Calculated properties

With HSE06 + SOC, we obtain for SrAgP [P63/mmc] a undoped Seebeck coefficient (600 K) of 392 μV/K and a undoped Seebeck coefficient (900 K) of 274 μV/K.